DFT results

compound	theory	remark	Cahill-Pohl minimum thermal conductivity at 300 K [W/(m K)]	Cahill-Pohl minimum thermal conductivity at high temperature [W/(m K)]	longitudinal speed of sound [km/s]	transverse speed of sound [km/s]
melt-quenched amorphous Si$_{91}$O$_{9}$ (mass density 2.335 g cm⁻³)	r2SCAN+rVV10	a learned potential made the glass	1.0	1.3	7.53	4.38
amorphous Al51Y28Si21 oxide	r2SCAN+rVV10	a learned potential made the glass	1.2	1.4	6.54	3.45
melt-quenched amorphous Al$_{2}$O$_{3}$-La$_{2}$O$_{3}$-SiO$_{2}$ (molar ratio 47:27:26.1)	r2SCAN+rVV10	a learned potential made the glass	1.0	1.1	5.57	2.98
amorphous Ge30Sb19Sn12Te39	r2SCAN+rVV10	a learned potential made the glass; its conductivities tend to be high	0.31	0.31	2.62	1.46
melt-quenched amorphous TiO$_{2}$-GeO$_{2}$-Al$_{2}$O$_{3}$ (molar ratio 53.6:37.2:9.3)	r2SCAN+rVV10	a learned potential made the glass	1.1	1.2	5.66	3.12
amorphous Ge41As28Te31	r2SCAN+rVV10	a learned potential made the glass; its conductivities tend to be high	0.36	0.36	2.85	1.60